First-principles data

According to r²SCAN+rVV10, Ba3In2P4 in C2/c has a 5p orbital population per Ba atom (occupied states) of 6.0, an occupied Ba 5p band centre relative to the VBM of -13.16 eV, a 5s orbital population per In atom (occupied states) of 1.0, an occupied In 5s band centre relative to the VBM of -6.11 eV, a 5p orbital population per In atom (occupied states) of 1.9 and a 3p orbital population per P atom (occupied states) of 4.4.
According to r2SCAN meta-GGA, tetragonal Zn$_2$Ni$_5$GeB$_2$ in P4/mbm has a 4p orbital population per Ge atom (occupied states) of 3.3, a centre of gravity of the occupied Ge 4p states with respect to the Fermi energy of -4.77 eV, a 2p orbital population per B atom (occupied states) of 2.9 and a centre of gravity of the occupied B 2p states with respect to the Fermi energy of -5.08 eV.
At the r²SCAN+U level, trigonal FeGeSbO$_6$ in P$\bar{3}$1c shows a 5s orbital population per Sb atom (occupied states) of 0.7, an occupied Sb 5s band centre relative to the VBM of -8.06 eV, a 5p orbital population per Sb atom (occupied states) of 1.0, an occupied Sb 5p band centre relative to the VBM of -4.59 eV, a 2p orbital population per O atom (occupied states) of 5.1 and an occupied O 2p band centre relative to the VBM of -2.65 eV.
At the r2SCAN meta-GGA level, rhombohedral AgTl$_2$NaF$_6$ in R3 shows a 2p orbital population per F atom (occupied states) of 5.6 and an occupied F 2p band centre relative to the VBM of -3.29 eV.
According to r2SCAN meta-GGA, hexagonal In$_3$Zr$_5$Sc in P6$_3$/mcm has a 5p orbital population per In atom (occupied states) of 2.5 and a centre of gravity of the occupied In 5p states with respect to the Fermi energy of -2.05 eV.
At the r2SCAN meta-GGA level, trigonal Al$_2$CuCo$_3$Zr$_2$ in P3m1 shows a 4d orbital population per Zr atom (occupied states) of 3.2, a centre of gravity of the occupied Zr 4d states with respect to the Fermi energy of -2.22 eV, a 3d orbital population per Co atom (occupied states) of 7.8, a centre of gravity of the occupied Co 3d states with respect to the Fermi energy of -2.06 eV, a 3d orbital population per Cu atom (occupied states) of 9.6 and a centre of gravity of the occupied Cu 3d states with respect to the Fermi energy of -3.55 eV.
At the r²SCAN+U level, monoclinic MnNiLa$_2$O$_6$ in P2$_1$/c shows a 5d orbital population per La atom (occupied states) of 1.1, an occupied La 5d band centre relative to the VBM of -3.10 eV, a 4f orbital population per La atom (occupied states) of 0.2, an occupied La 4f band centre relative to the VBM of -2.15 eV, a 3d orbital population per Ni atom (occupied states) of 8.1 and an occupied Ni 3d band centre relative to the VBM of -2.95 eV.
According to r2SCAN meta-GGA, VNi4Ga3 in P4/mmm has a 4p orbital population per Ga atom (occupied states) of 2.5 and a centre of gravity of the occupied Ga 4p states with respect to the Fermi energy of -4.77 eV.
At the r2SCAN meta-GGA level, monoclinic Nd$_3$Si$_2$S$_8$Br in C2/c shows a 5d orbital population per Nd atom (occupied states) of 1.7, a 3p orbital population per Si atom (occupied states) of 2.2, a 3p orbital population per S atom (occupied states) of 4.7, an occupied S 3p band centre relative to the VBM of -2.07 eV, a 4p orbital population per Br atom (occupied states) of 5.5 and an occupied Br 4p band centre relative to the VBM of -1.52 eV.
According to r²SCAN+rVV10, Ba5As3H in P63/mcm has a 1s orbital population per H atom (occupied states) of 1.6 and an occupied H 1s band centre relative to the VBM of -3.37 eV.
According to r²SCAN+rVV10, orthorhombic C$_8$H$_7$ClO in P2$_1$2$_1$2$_1$ has a 2p orbital population per C atom (occupied states) of 2.8, an occupied C 2p band centre relative to the VBM of -4.59 eV, a 1s orbital population per H atom (occupied states) of 0.7, an occupied H 1s band centre relative to the VBM of -5.16 eV, a 2p orbital population per O atom (occupied states) of 4.6 and an occupied O 2p band centre relative to the VBM of -2.98 eV.
At the r2SCAN meta-GGA level, tetragonal NiNbGe in I4/mmm shows a 4p orbital population per Ge atom (occupied states) of 3.0 and a centre of gravity of the occupied Ge 4p states with respect to the Fermi energy of -4.15 eV.
According to r2SCAN meta-GGA, tetragonal InIr$_2$Y$_3$ in P4/mmm has a 5p orbital population per In atom (occupied states) of 2.3 and a centre of gravity of the occupied In 5p states with respect to the Fermi energy of -2.09 eV.
According to r²SCAN+U+rVV10, triclinic C$_{12}$H$_{18}$Dy$_2$N$_2$NiO$_{20}$ in P$\bar{1}$ has a 2p orbital population per N atom (occupied states) of 3.7, an occupied N 2p band centre relative to the VBM of -5.16 eV, a 1s orbital population per H atom (occupied states) of 0.5, an occupied H 1s band centre relative to the VBM of -6.20 eV, a 5d orbital population per Dy atom (occupied states) of 1.2 and an occupied Dy 5d band centre relative to the VBM of -4.58 eV.
At the r2SCAN meta-GGA level, tetragonal Ga$_2$AuNi$_2$ in P4/mbm shows a 3d orbital population per Ni atom (occupied states) of 8.9, a centre of gravity of the occupied Ni 3d states with respect to the Fermi energy of -1.98 eV, a 5d orbital population per Au atom (occupied states) of 9.6, a centre of gravity of the occupied Au 5d states with respect to the Fermi energy of -4.97 eV, a 4s orbital population per Ga atom (occupied states) of 1.2 and a centre of gravity of the occupied Ga 4s states with respect to the Fermi energy of -7.36 eV.
According to r2SCAN meta-GGA, orthorhombic AuPd$_3$La$_2$ in Fmmm has a 5d orbital population per La atom (occupied states) of 1.9, a centre of gravity of the occupied La 5d states with respect to the Fermi energy of -2.62 eV, a 4f orbital population per La atom (occupied states) of 0.2, a centre of gravity of the occupied La 4f states with respect to the Fermi energy of -2.28 eV, a 4d orbital population per Pd atom (occupied states) of 9.3 and a centre of gravity of the occupied Pd 4d states with respect to the Fermi energy of -2.80 eV.